Simulation summary

ilmenite cadmium metatitanate, point defect N(O) / r2SCAN+rVV10, against HSE06's band edges / peak energy of the acceptor's emission 1.93 eV / defect's classical barrier to capture 0.94 eV